Calculated properties

| Formula | Symmetry | Theory | Result |
|---|---|---|---|
| BAlAsSb | P3m1 | PBE | cell volume V 84.19 Å³; number of formula units Z 1 |
| CaCu3O4 | Pm-3n | r²SCANh | unit cell volume (Z = 2) 169.8 Å³; volume per atom 10.61 Å³ |
| NaS2 | P63/mmc | RPBE+D3 | unit-cell volume (6 atoms) 121.9 Å³ |
| Si7Ge | P-43m | PBE | cell volume V (8 atoms) 166.5 Å³; volume per atom 20.81 Å³ |
| NaBiO3 | C2/m | r2SCAN | unit cell volume (Z = 4) 300.3 Å³ |
| Sc5AuAl4 | P4/mmm | r2SCAN | unit cell volume (Z = 1) 192.7 Å³; volume per atom 19.27 Å³ |
| Pb2GeSi5 | Cm | PET-OMAD-S (machine-learned potential) | unit cell volume 392.9 Å³; number of atoms in the cell 16 |
| Mn4Rh3Te4 | Pmm2 | r2SCAN | volume of the conventional unit cell (11 atoms) 235.4 Å³ |
| Mn7Ni2Al7 | Pmmm | r2SCAN | unit cell volume 207.2 Å³; number of formula units Z 1 |
| Rh2NiCu2Al5 | C2/m | SevenNet-0 (machine-learned potential) | volume of the unit cell (Z = 2) 282.9 Å³ |
| CoPt6Sn | P4/mmm | N12 | unit cell volume (Z = 1) 121.7 Å³ |
| Cd3ZnO4 | P-43m | vdW-DF3-opt1 | cell volume 120.7 Å³; number of formula units Z 1 |
| Ir12Ni3Ru | Immm | r2SCAN | unit cell volume 436.2 Å³; number of atoms in the cell 32 |
| Ti3N4 | Pnma | HSE12 | volume of the conventional unit cell (Z = 4) 274.0 Å³ |
| Sn2Ge2S3Te | Pm | rVV10 | unit cell volume (8 atoms) 212.8 Å³ |
| TaO2 | I4_1/a | MACE-MPA-0 (machine-learned potential) | unit cell volume (Z = 32) 1148 Å³; volume per atom 11.96 Å³ |